compound; symmetry; case; theory; remark; result; experiment
LaO9V3; C222_1; -; HSEsol; -; formation enthalpy -2.74 eV per atom; -
alpha′-CoFe; -; dilute limit of Rh doping; r2SCAN meta-GGA; it replaces Co; "E_sol at the solubility limit 0.22 eV; volume change 4.8 Å³ per solute atom; impurity moment μ_imp 1.0 Bohr magnetons"; -
BCu2FeO5 ludwigite; -; -; r²SCAN+U; -; "modulus of rigidity 56 GPa; Young's modulus (Y) 149 GPa"; -
B2 CoGa; Pm-3m; calcium dopant on a gallium site (CaGa), 12.5% Ca-doped; r2SCAN meta-GGA; -; "a-axis length 2.896 Å; average distance from the dopant site to its 8 nearest neighbors 2.617 Å; per-atom volume change ΔV/V0 5.564 %"; -
P-4m2 InGaP2(100) [zincblende (110)] on Cmce BaSiN2(010); -; -; r²SCAN+rVV10; -; "ideal work of separation (W_sep) 0.475 J m-2; shortest nearest-neighbour distance across the interface 3.52 Å; interface dipole potential step ΔV 2.57 eV"; -
Ge2N2O; Cmc2_1; -; r2SCAN meta-GGA; signs depend on the cell's orientation; "electronic contribution to the Pockels coefficient r23 -0.48 pm/V; electronic contribution to the Pockels coefficient r33 1.37 pm/V; electronic contribution to the Pockels coefficient r13 -0.79 pm/V; electronic contribution to the Pockels coefficient r51 -0.70 pm/V; electronic contribution to the Pockels coefficient r42 -0.46 pm/V"; -
LaIrPtP2; P4/nmm; -; r2SCAN meta-GGA; -; "optical dielectric constant (real part, 633 nm) 3.1; ε″(633 nm) 11"; -
CN2O2Ti5; R-3m; -; r2SCAN meta-GGA; -; "ħω_p (intraband, unscreened) 5.36 eV; lowest bare plasma energy over all polarisations 2.94 eV; lowest plasmon frequency 12.10 eV; −ε′/ε″ (633 nm) 2.0; solar absorptance αs (opaque) 26 %; visible light transmission (VLT) through a 10 nm film 54 %"; -
zeolite Li-A(BW) (LiAlSiO4·H2O); -; (100) facet, top layer O, then H2O, from the bulk band edges; HSE06 hybrid DFT; -; E_vac − E_VBM 8.23 eV; -
Fm-3m Al(110) on Pnma LaFeO3(100); -; -; r²SCAN+rVV10; this method failed a lab check: work of separation; ideal work of separation (W_sep) 1.89 J m-2; -
CaGeO3 perovskite; Pnma; -; r2SCAN meta-GGA; -; static εr 18.1; static permittivity 25 (perovskite, approximate, decompressed high-pressure phase, infrared reflectivity)
trigonal BaMg2P2(0001)/fluorite CaF2(111) heterointerface; -; -; r²SCAN+rVV10 with HSE06 band edges; -; "Ev(BaMg2P2) - Ev(CaF2) 5.87 eV; Ec(BaMg2P2) - Ec(CaF2) -1.87 eV"; -
NaDyP2S6; P-1; -; r2SCAN meta-GGA; 4f levels left out; "energy above the ground-state hull 0.0 meV atom⁻¹; crystal density 3.23 g cm⁻³"; -
AsS2Se3Sn6; C2/m; -; r²SCAN+rVV10; -; "abs(CQ) for S 1.25 MHz; S NQR frequency ν_NQR (highest line) 0.649 MHz"; -
CH3F2NOS; P-1; -; mBEEF; -; calculated energy band gap 5.71 eV; -
Ca2GaPd2; C2/c; -; r2SCAN meta-GGA; -; "modulus of rigidity 30 GPa; Young's modulus (Y) 78 GPa"; -
Br8K6Ni; Fm-3m; -; r²SCAN+U+rVV10; -; magnetization M 0.13 μB/atom; -
L12 Al3Y; -; -; r2SCAN meta-GGA; -; "interband ε2 at 3 eV 20; interband ε2 at 5 eV 9.0"; -
HoMn2Ge2; I4/mmm; -; r2SCAN meta-GGA; -; formation enthalpy -0.58 eV per atom; -
BaO9PbSi3; P-6c2; -; r2SCAN meta-GGA; -; "energy above the ground-state hull 0.0 meV atom⁻¹; atomization energy per atom 5.85 eV per atom; crystal density 4.68 g cm⁻³; energy of formation including the spin-orbit interaction -2.652 eV per atom"; -
CuO8S2Zn; C2/m; -; r2SCAN meta-GGA; has imaginary modes; "largest imaginary phonon frequency -47 cm⁻¹; maximum phonon frequency 1237 cm⁻¹; highest zone-centre LO frequency 1237 cm⁻¹"; -
Dy5O12Tc2; C2/m; -; r²SCAN shifted to the HSE06 gap; -; "zero-frequency electronic refractive index 2.51; ε_inf 6.30; RI at 589 nm 2.08; long-wavelength birefringence 0.806; optical birefringence at 589 nm 0.375; absorption threshold for vertical transitions at α = 1 μm⁻¹ 1.31 eV"; -
Si2Zr; Cmcm; uniaxial strain ε = +2.25% along [100]; r2SCAN meta-GGA; -; "longest Zr–X distance (X = first-shell neighbor) 3.000 Å; average strain perpendicular to the loading direction -0.588 %"; -
La4AlSi3; Pmm2; (100) surface, ending in La2Si2 over La2AlSi; r2SCAN meta-GGA; -; work function φ 2.69 eV; -